DFT results

formula & symmetry & functional & result \\
\hline
Li3SbO4 & P2/c & r²SCAN & dimensionless Fröhlich coupling strength for electrons 2.35; binding energy of the electron polaron 187 meV; effective mass of the electron polaron 0.94 m0; mean longitudinal optical phonon energy 77 meV \\
Cu$_2$LaO$_2$Te$_2$Y & P4mm, #99 & r²SCAN & dimensionless Fröhlich coupling strength for electrons 2.27; binding energy of the electron polaron 76 meV; Fröhlich coupling constant α for holes 1.37; E$_b$ (hole polaron) 47 meV; mean longitudinal optical phonon energy 33 meV \\
AlB$_3$O$_7$Sr & Cmme, #67 & r²SCAN & dimensionless Fröhlich coupling strength for electrons 2.55; binding energy of the electron polaron 233 meV; effective mass of the electron polaron 1.3 m0; Fröhlich coupling constant α for holes 4.21; E$_b$ (hole polaron) 396 meV; mean longitudinal optical phonon energy 88 meV \\
LaInPO & R-3m & r²SCAN & dimensionless Fröhlich coupling strength for electrons 1.80; binding energy of the electron polaron 88 meV; Fröhlich coupling constant α for holes 1.82; E$_b$ (hole polaron) 86 meV; mean longitudinal optical phonon energy 47 meV \\
tetragonal copper(I) sulfide & - & r²SCAN & dimensionless Fröhlich coupling strength for electrons 0.190; binding energy of the electron polaron 5.1 meV; effective mass of the electron polaron 0.29 m0; Fröhlich coupling constant α for holes 0.374; E$_b$ (hole polaron) 10 meV; hole effective mass including the polaron correction 1.1 m0 \\
α-cesium antimony chloride & P$\bar{3}$m1, #164 & r2SCAN+rVV10 and r2SCAN & dimensionless Fröhlich coupling strength for electrons 3.99; binding energy of the electron polaron 99 meV; effective mass of the electron polaron 2.0 m0; Fröhlich coupling constant α for holes 4.71; E$_b$ (hole polaron) 119 meV; mean longitudinal optical phonon energy 24 meV \\
gallium phosphate & C222$_1$, #20 & r²SCAN & dimensionless Fröhlich coupling strength for electrons 2.06; binding energy of the electron polaron 154 meV; effective mass of the electron polaron 0.79 m0; mean longitudinal optical phonon energy 73 meV \\
LiZnP & F-43m & r²SCAN & dimensionless Fröhlich coupling strength for electrons 0.446; binding energy of the electron polaron 20 meV; effective mass of the electron polaron 0.35 m0; Fröhlich coupling constant α for holes 0.510; E$_b$ (hole polaron) 23 meV; hole effective mass including the polaron correction 0.45 m0 \\
Ba$_2$CuO$_4$Sc & P4/mmm, #123 & r²SCAN & dimensionless Fröhlich coupling strength for electrons 3.70; binding energy of the electron polaron 198 meV; effective mass of the electron polaron 3.9 m0; mean longitudinal optical phonon energy 51 meV \\
AlCuSeTe & Cc, #9 & r²SCAN & dimensionless Fröhlich coupling strength for electrons 0.174; binding energy of the electron polaron 6.6 meV; effective mass of the electron polaron 0.15 m0; Fröhlich coupling constant α for holes 0.326; E$_b$ (hole polaron) 12 meV; mean longitudinal optical phonon energy 38 meV \\
Bi$_2$O$_{10}$Se$_3$ & C2/c, #15 & r²SCAN & dimensionless Fröhlich coupling strength for electrons 4.70; binding energy of the electron polaron 219 meV; mean longitudinal optical phonon energy 42 meV \\
BaBrF$_5$Pb$_2$ & P4/nmm, #129 & r²SCAN & dimensionless Fröhlich coupling strength for electrons 3.65; binding energy of the electron polaron 119 meV; effective mass of the electron polaron 1.1 m0; Fröhlich coupling constant α for holes 7.38; mean longitudinal optical phonon energy 31 meV \\
Na$_4$O$_5$W & P$\bar{1}$, #2 & r²SCAN & dimensionless Fröhlich coupling strength for electrons 7.87; Fröhlich coupling constant α for holes 15.4; mean longitudinal optical phonon energy 56 meV \\
BiIn$_2$S$_4$ & P4/nnc, #126 & r2SCAN+rVV10 and r2SCAN & dimensionless Fröhlich coupling strength for electrons 1.24; binding energy of the electron polaron 36 meV; effective mass of the electron polaron 0.51 m0; Fröhlich coupling constant α for holes 2.58; E$_b$ (hole polaron) 77 meV; mean longitudinal optical phonon energy 29 meV \\
BiO$_6$Sr$_2$Ta & C2/m, #12 & r²SCAN & dimensionless Fröhlich coupling strength for electrons 2.22; binding energy of the electron polaron 143 meV; effective mass of the electron polaron 0.83 m0; Fröhlich coupling constant α for holes 2.24; E$_b$ (hole polaron) 144 meV; hole effective mass including the polaron correction 0.83 m0 \\
Ba2ZnSe2F2 & P-4m2 & r²SCAN & dimensionless Fröhlich coupling strength for electrons 1.73; binding energy of the electron polaron 52 meV; effective mass of the electron polaron 0.45 m0; Fröhlich coupling constant α for holes 4.31; E$_b$ (hole polaron) 136 meV; mean longitudinal optical phonon energy 29 meV \\
Li$_2$P$_2$S$_6$ & C2/m, #12 & r²SCAN & dimensionless Fröhlich coupling strength for electrons 2.90; binding energy of the electron polaron 99 meV; effective mass of the electron polaron 3.0 m0; Fröhlich coupling constant α for holes 2.32; E$_b$ (hole polaron) 80 meV; hole effective mass including the polaron correction 1.9 m0 \\
ZrPdSn & F-43m & r²SCAN & dimensionless Fröhlich coupling strength for electrons 0.179; binding energy of the electron polaron 4.8 meV; effective mass of the electron polaron 0.59 m0; Fröhlich coupling constant α for holes 0.214; E$_b$ (hole polaron) 5.7 meV; hole effective mass including the polaron correction 0.90 m0 \\
zirconium tungstate & P$\bar{3}$m1, #164 & r2SCAN+rVV10 and r2SCAN & dimensionless Fröhlich coupling strength for electrons 2.33; binding energy of the electron polaron 177 meV; effective mass of the electron polaron 1.5 m0; Fröhlich coupling constant α for holes 4.80; E$_b$ (hole polaron) 383 meV; mean longitudinal optical phonon energy 74 meV \\
BiIn2Se4 & P4/nnc & r2SCAN+rVV10 and r2SCAN & dimensionless Fröhlich coupling strength for electrons 1.03; binding energy of the electron polaron 21 meV; effective mass of the electron polaron 0.38 m0; Fröhlich coupling constant α for holes 2.15; E$_b$ (hole polaron) 44 meV \\
Bi4SnTe7 & P-3m1 & r2SCAN+rVV10 and r2SCAN & dimensionless Fröhlich coupling strength for electrons 0.335; binding energy of the electron polaron 4.8 meV; effective mass of the electron polaron 0.17 m0; mean longitudinal optical phonon energy 14 meV \\
CsErS$_2$ & P6$_3$/mmc, #194 & r2SCAN+rVV10 and r2SCAN & dimensionless Fröhlich coupling strength for electrons 1.78; binding energy of the electron polaron 61 meV; effective mass of the electron polaron 0.68 m0 \\
potassium tetrafluorozincate & I4/mmm, #139 & r²SCAN & dimensionless Fröhlich coupling strength for electrons 4.51; binding energy of the electron polaron 198 meV; effective mass of the electron polaron 1.6 m0; Fröhlich coupling constant α for holes 7.78; mean longitudinal optical phonon energy 41 meV \\
barium hexafluoroplumbate & R$\bar{3}$, #148 & r²SCAN & dimensionless Fröhlich coupling strength for electrons 5.21; binding energy of the electron polaron 193 meV; effective mass of the electron polaron 3.5 m0; mean longitudinal optical phonon energy 34 meV \\